- ZrTiAu₆ (C2/m): r2SCAN average net Bader charge per Zr atom 1.88 e, average net Bader charge per Ti atom 1.57 e, average net Bader charge per Au atom -0.57 e